Crystal & Symmetry & Case & Method & Remark & Result \\
\hline
SrS3 & P-421m & Se dopant on a S site, Wyckoff 2c, x = 0, y = 0.5, z = 0.19, in the chemical potential limit that most favors the defect & r²SCAN with HSE06 band edges & further charges may be stable & formation energy in the 0 charge state with the Fermi level at the valence band maximum 0.11 eV \\
Hf3Ba4O10 & I4/mmm & Ba vacancy, lattice site 4e (0, 0, 0.3), growth environment where the defect forms most readily & r²SCAN with HSE06 band edges & further charges may be stable & formation energy in the +2 charge state with the Fermi level at the valence band maximum 4.24 eV; formation energy in the 0 charge state with the Fermi level at the valence band maximum 4.73 eV; formation energy in the -1 charge state with the Fermi level at the valence band maximum 4.77 eV; formation energy in the -2 charge state with the Fermi level at the valence band maximum 5.63 eV \\
wurtzite ZnS & P63mc & antisite S on the Zn sublattice, in the growth regime where the defect forms most readily & r²SCAN with HSE06 band edges & - & formation energy in the +3 charge state with the Fermi level at the valence band maximum 1.92 eV; formation energy in the +2 charge state with the Fermi level at the valence band maximum 1.54 eV; formation energy in the +1 charge state with the Fermi level at the valence band maximum 1.75 eV; formation energy in the 0 charge state with the Fermi level at the valence band maximum 2.40 eV; formation energy in the -1 charge state with the Fermi level at the valence band maximum 4.35 eV; formation energy in the -2 charge state with the Fermi level at the valence band maximum 6.51 eV \\
Ca6Sb2AsP & P21/c & La on Ca's site, site 4e at 0.14 0.19 0.44, in the growth that favours it most & r²SCAN+rVV10 with HSE06 band edges & further charges may be stable & formation energy in the +1 charge state with the Fermi level at the valence band maximum -0.29 eV \\
half-Heusler PtScSb & - & Sn dopant on a Sb site, in the growth regime where the defect forms most readily & r²SCAN with HSE06 band edges & Its formation energy is below zero at every Fermi level, so either the crystal takes up this defect in bulk, or a competing phase that would limit it isn't listed & formation energy in the 0 charge state with the Fermi level at the valence band maximum -0.32 eV; formation energy in the -1 charge state with the Fermi level at the valence band maximum -0.30 eV \\
thortveitite-type Zn2P2O7 & - & S dopant on an O site, Wyckoff site 8j, x = 0.22, y = 0.15, z = 0.22, optimal growth conditions for forming the defect & r²SCAN with HSE06 band edges & - & formation energy in the +2 charge state with the Fermi level at the valence band maximum -1.49 eV; formation energy in the 0 charge state with the Fermi level at the valence band maximum 1.36 eV; formation energy in the -1 charge state with the Fermi level at the valence band maximum 7.24 eV; formation energy in the -2 charge state with the Fermi level at the valence band maximum 11.27 eV \\
CaBa2F6 & Immm & O dopant on a F site, position 8l, fractional coordinates 0, 0.23, 0.15, optimal growth conditions for incorporating the defect & r²SCAN with HSE06 band edges & - & formation energy in the +3 charge state with the Fermi level at the valence band maximum -1.60 eV; formation energy in the +2 charge state with the Fermi level at the valence band maximum -1.52 eV; formation energy in the +1 charge state with the Fermi level at the valence band maximum -0.65 eV; formation energy in the 0 charge state with the Fermi level at the valence band maximum 1.57 eV; formation energy in the -1 charge state with the Fermi level at the valence band maximum 5.64 eV \\
InSb2S4Cl & C2/m & S vacancy, 4i site at (0.04, 0, 0.22), under the growth conditions most favorable for the defect & r²SCAN+rVV10 with HSE06 band edges & further charges may be stable & formation energy in the +2 charge state with the Fermi level at the valence band maximum -1.23 eV; formation energy in the +1 charge state with the Fermi level at the valence band maximum 0.25 eV; formation energy in the 0 charge state with the Fermi level at the valence band maximum 1.51 eV; formation energy in the -1 charge state with the Fermi level at the valence band maximum 3.14 eV; formation energy in the -2 charge state with the Fermi level at the valence band maximum 4.34 eV \\
AlMg2CuSe4 & I-42m & Li dopant on a Mg site, in the growth regime where the defect forms most readily & r²SCAN with HSE06 band edges & - & formation energy in the 0 charge state with the Fermi level at the valence band maximum 0.57 eV; formation energy in the -1 charge state with the Fermi level at the valence band maximum 1.47 eV \\
Bi4Se3S3 & Pmc21 & Se vacancy, 2a site at x = 0, y = 0.05, z = 0.71, growth conditions giving the lowest defect formation energy & r²SCAN+rVV10 with HSE06 band edges & further charges may be stable & formation energy in the +2 charge state with the Fermi level at the valence band maximum -1.39 eV; formation energy in the 0 charge state with the Fermi level at the valence band maximum 1.26 eV \\
BaMoO6Se & P21/c & Cl dopant on an O site, lattice site 4e (0.49, 0.15, 0.33), growth environment where the defect forms most readily & r²SCAN with HSE06 band edges & further charges may be stable & formation energy in the +1 charge state with the Fermi level at the valence band maximum -0.81 eV; formation energy in the 0 charge state with the Fermi level at the valence band maximum 2.23 eV; formation energy in the -1 charge state with the Fermi level at the valence band maximum 5.18 eV \\
IrAs3 & Im-3 & Ir vacancy, in the growth that favours it most & r²SCAN with HSE06 band edges & further charges may be stable & formation energy in the -2 charge state with the Fermi level at the valence band maximum 2.71 eV; formation energy in the -3 charge state with the Fermi level at the valence band maximum 2.88 eV \\